Simulation summary

Mo2SeS3 (space group P3m1) (temperature: 300, mass of: Se, mass: 32.1) was studied in Boltzmann equation in r2SCAN+rVV10, with Se's mass set to 32.1, where its average lattice thermal conductivity at room temperature (BTE, r2SCAN) with the atomic mass of one element changed equals 63.23 W/(m K), its largest principal value of the r2SCAN BTE lattice thermal conductivity tensor at room temperature with the mass of one element artificially altered equals 93.20 W/(m K), its lattice thermal conductivity along the least conductive direction at room temperature (BTE, r2SCAN, one element's atomic mass modified) equals 3.29 W/(m K), its lattice thermal conductivity anisotropy κ_max/κ_min at room temperature with one element's mass changed (BTE, r2SCAN) equals 28.32, its isotopically pure average lattice thermal conductivity at room temperature (r2SCAN, BTE, one element's mass changed) equals 75.62 W/(m K) and its average frequency-normalised phonon broadening at room temperature from Boltzmann transport in r2SCAN with a modified mass for one element equals 0.20 %.
Within Boltzmann equation in r2SCAN, with Cd's mass set to 200.6, SnCd2SiP4 (space group I-4) (temperature: 300, mass of: Cd, mass: 200.6) is found to have an average lattice thermal conductivity at room temperature (BTE, r2SCAN) with the atomic mass of one element changed of 9.37 W/(m K), a largest principal value of the r2SCAN BTE lattice thermal conductivity tensor at room temperature with the mass of one element artificially altered of 9.82 W/(m K), a lattice thermal conductivity along the least conductive direction at room temperature (BTE, r2SCAN, one element's atomic mass modified) of 8.49 W/(m K), a lattice thermal conductivity anisotropy κ_max/κ_min at room temperature with one element's mass changed (BTE, r2SCAN) of 1.16, an isotopically pure average lattice thermal conductivity at room temperature (r2SCAN, BTE, one element's mass changed) of 9.70 W/(m K) and an average frequency-normalised phonon broadening at room temperature from Boltzmann transport in r2SCAN with a modified mass for one element of 0.77 %.